Calculated properties

According to HSE06 + spin-orbit coupling, holes in SrGa2Se4 [Cccm] has a largest ratio of power factor to scattering time at 300 K of 14 ×10¹⁰ W/(m K² s), a largest ratio of power factor to scattering time at 600 K of 30 ×10¹⁰ W/(m K² s) and a largest ratio of power factor to scattering time at 900 K of 41 ×10¹⁰ W/(m K² s). According to r2SCAN + spin-orbit coupling, holes in stannite-type SnZnCu$_2$Se$_4$ (remark: The undoped crystal's own electrons and holes change the coefficient by 10 μV/K or more up to 10¹⁹ per cm³ at 300 K, up to 10²⁰ at 600 K and up to 10²⁰ at 900 K, and the second set's often at heavier doping and lower temperature too. Those values, of which some even have their sign reversed, hang on the gap, and on giving electrons and holes the same relaxation time. r2SCAN usually makes a gap too narrow. HSE06 gives these bands a gap of 0.57 eV) has a maximum PF/τ at 300 K with a Seebeck coefficient of at least 100 μV/K in magnitude of 12 ×10¹⁰ W/(m K² s). According to r2SCAN + spin-orbit coupling, holes in Sr$_2$BaO$_3$ [P$\bar{3}$m1] has a largest ratio of power factor to scattering time at 300 K of 45 ×10¹⁰ W/(m K² s) and a largest ratio of power factor to scattering time at 600 K of 68 ×10¹⁰ W/(m K² s). At the HSE06 hybrid DFT level, p-type carriers in ErBi<sub>2</sub>O<sub>4</sub>Cl [No. 123] shows a maximum PF/τ at 300 K with a Seebeck coefficient of at least 100 μV/K in magnitude of 9.7 ×10¹⁰ W/(m K² s). According to r2SCAN + spin-orbit coupling, conduction electrons in alpha-Li$_3$N has a maximum PF/τ at 300 K with a Seebeck coefficient of at least 100 μV/K in magnitude of 10 ×10¹⁰ W/(m K² s). At the HSE06 + spin-orbit coupling level, holes in AgYBaTe$_3$ [Cmcm] shows a largest ratio of power factor to scattering time at 300 K of 3.6 ×10¹⁰ W/(m K² s), a largest ratio of power factor to scattering time at 600 K of 12 ×10¹⁰ W/(m K² s) and a largest ratio of power factor to scattering time at 900 K of 21 ×10¹⁰ W/(m K² s). At the r2SCAN + spin-orbit coupling level, conduction electrons in Zn$_4$CdSe$_4$S [Imm2] shows a largest ratio of power factor to scattering time at 300 K of 1.4 ×10¹⁰ W/(m K² s), a largest ratio of power factor to scattering time at 600 K of 4.0 ×10¹⁰ W/(m K² s) and a largest ratio of power factor to scattering time at 900 K of 7.1 ×10¹⁰ W/(m K² s). According to HSE06 + spin-orbit coupling, conduction electrons in Cr$_2$PbTl$_2$O$_8$ [R$\bar{3}$m] has a largest ratio of power factor to scattering time at 300 K of 7.7 ×10¹⁰ W/(m K² s), a largest ratio of power factor to scattering time at 600 K of 15 ×10¹⁰ W/(m K² s) and a largest ratio of power factor to scattering time at 900 K of 23 ×10¹⁰ W/(m K² s). According to r2SCAN + spin-orbit coupling, holes in In$_7$GeIrO$_8$ [F$\bar{4}$3m] (remark: The undoped crystal's own electrons and holes change the coefficient by 10 μV/K or more up to 10¹⁸ per cm³ at 600 K and up to 10²⁰ at 900 K, and the second set's often at heavier doping and lower temperature too. Those values, of which some even have their sign reversed, hang on the gap, and on giving electrons and holes the same relaxation time. r2SCAN usually makes a gap too narrow. HSE06 gives these bands a gap of 1.29 eV; The holes are so heavy that they may hop rather than move in bands, which the calculation assumes) has a largest ratio of power factor to scattering time at 300 K of 14 ×10¹⁰ W/(m K² s), a largest ratio of power factor to scattering time at 600 K of 14 ×10¹⁰ W/(m K² s) and a largest ratio of power factor to scattering time at 900 K of 13 ×10¹⁰ W/(m K² s). According to HSE06 + spin-orbit coupling, holes in InYO$_3$ [Pnma] has a maximum PF/τ at 300 K with a Seebeck coefficient of at least 100 μV/K in magnitude of 6.0 ×10¹⁰ W/(m K² s). According to HSE06 + spin-orbit coupling, holes in grossite Al$_4$CaO$_7$ (remark: The holes are so heavy that they may hop rather than move in bands, which the calculation assumes) has a largest ratio of power factor to scattering time at 300 K of 12 ×10¹⁰ W/(m K² s), a largest ratio of power factor to scattering time at 600 K of 12 ×10¹⁰ W/(m K² s) and a largest ratio of power factor to scattering time at 900 K of 11 ×10¹⁰ W/(m K² s). At the r2SCAN + spin-orbit coupling level, conduction electrons in Ta$_2$ZnSr$_3$O$_9$ [P$\bar{3}$m1] shows a largest ratio of power factor to scattering time at 300 K of 7.6 ×10¹⁰ W/(m K² s), a largest ratio of power factor to scattering time at 600 K of 25 ×10¹⁰ W/(m K² s) and a largest ratio of power factor to scattering time at 900 K of 43 ×10¹⁰ W/(m K² s). According to HSE06 + spin-orbit coupling, conduction electrons in MgCuYSe$_3$ [P2$_1$/m] has a largest ratio of power factor to scattering time at 300 K of 3.4 ×10¹⁰ W/(m K² s), a largest ratio of power factor to scattering time at 600 K of 9.1 ×10¹⁰ W/(m K² s) and a largest ratio of power factor to scattering time at 900 K of 17 ×10¹⁰ W/(m K² s). According to HSE06 + spin-orbit coupling, electrons in GaVO4 [C2/m] has a largest ratio of power factor to scattering time at 300 K of 48 ×10¹⁰ W/(m K² s), a largest ratio of power factor to scattering time at 600 K of 57 ×10¹⁰ W/(m K² s) and a largest ratio of power factor to scattering time at 900 K of 54 ×10¹⁰ W/(m K² s). At the HSE06 + spin-orbit coupling level, holes in SrAg2Se2 [P-3m1] shows a maximum PF/τ at 600 K with a Seebeck coefficient of at least 100 μV/K in magnitude of 27 ×10¹⁰ W/(m K² s). According to HSE06 + spin-orbit coupling, holes in tetragonal TlInTe2 [I4/mcm] has a largest ratio of power factor to scattering time at 300 K of 3.3 ×10¹⁰ W/(m K² s), a largest ratio of power factor to scattering time at 600 K of 8.2 ×10¹⁰ W/(m K² s) and a largest ratio of power factor to scattering time at 900 K of 15 ×10¹⁰ W/(m K² s). According to HSE06 + spin-orbit coupling, holes in InBiTe [Pnma] has a largest ratio of power factor to scattering time at 300 K of 6.3 ×10¹⁰ W/(m K² s), a largest ratio of power factor to scattering time at 600 K of 16 ×10¹⁰ W/(m K² s) and a largest ratio of power factor to scattering time at 900 K of 24 ×10¹⁰ W/(m K² s). According to HSE06 + spin-orbit coupling, conduction electrons in BiMg$_2$O$_6$P [Cmcm] has a largest ratio of power factor to scattering time at 300 K of 11 ×10¹⁰ W/(m K² s), a largest ratio of power factor to scattering time at 600 K of 21 ×10¹⁰ W/(m K² s) and a largest ratio of power factor to scattering time at 900 K of 27 ×10¹⁰ W/(m K² s). According to HSE06 + spin-orbit coupling, electrons in Ba2MgBi2 [Ibam] has a largest ratio of power factor to scattering time at 300 K of 7.4 ×10¹⁰ W/(m K² s), a largest ratio of power factor to scattering time at 600 K of 24 ×10¹⁰ W/(m K² s) and a largest ratio of power factor to scattering time at 900 K of 44 ×10¹⁰ W/(m K² s). At the r2SCAN + spin-orbit coupling level, holes in Cu2MgSnTe4 [I-42m] (remark: The undoped crystal's own electrons and holes change the coefficient by 10 μV/K or more up to 10¹⁹ per cm³ at 600 K and up to 10²⁰ at 900 K, and the second set's often at heavier doping and lower temperature too. Those values, of which some even have their sign reversed, hang on the gap, and on giving electrons and holes the same relaxation time. r2SCAN usually makes a gap too narrow. HSE06 gives these bands a gap of 0.75 eV) shows a maximum PF/τ at 600 K with a Seebeck coefficient of at least 100 μV/K in magnitude of 17 ×10¹⁰ W/(m K² s). According to HSE06 + spin-orbit coupling, holes in Li$_2$Cs$_2$GeO$_4$ [P$\bar{1}$] (remark: The holes are so heavy that they may hop rather than move in bands, which the calculation assumes) has a largest ratio of power factor to scattering time at 300 K of 7.4 ×10¹⁰ W/(m K² s), a largest ratio of power factor to scattering time at 600 K of 9.2 ×10¹⁰ W/(m K² s) and a largest ratio of power factor to scattering time at 900 K of 9.4 ×10¹⁰ W/(m K² s). At the r2SCAN + spin-orbit coupling level, holes in Nb$_2$O$_3$ [C2/c] (remark: The undoped crystal's own electrons and holes change the coefficient by 10 μV/K or more up to 10²¹ per cm³ at 300 K, up to 10²¹ at 600 K and up to 10²¹ at 900 K, and the second set's often at heavier doping and lower temperature too. Those values, of which some even have their sign reversed, hang on the overlap, and on giving electrons and holes the same relaxation time. r2SCAN can close a real gap. HSE06 gives these bands no gap) shows a largest ratio of power factor to scattering time at 300 K of 0.018 ×10¹⁰ W/(m K² s), a largest ratio of power factor to scattering time at 600 K of 0.042 ×10¹⁰ W/(m K² s) and a largest ratio of power factor to scattering time at 900 K of 0.070 ×10¹⁰ W/(m K² s). According to r2SCAN + spin-orbit coupling, holes in PbBrCl [Pnma] has a largest ratio of power factor to scattering time at 300 K of 16 ×10¹⁰ W/(m K² s), a largest ratio of power factor to scattering time at 600 K of 25 ×10¹⁰ W/(m K² s) and a largest ratio of power factor to scattering time at 900 K of 26 ×10¹⁰ W/(m K² s). At the HSE06 + spin-orbit coupling level, electrons in LuAuSi [P-6m2] shows a largest ratio of power factor to scattering time at 300 K of 3.1 ×10¹⁰ W/(m K² s), a largest ratio of power factor to scattering time at 600 K of 9.9 ×10¹⁰ W/(m K² s) and a largest ratio of power factor to scattering time at 900 K of 15 ×10¹⁰ W/(m K² s).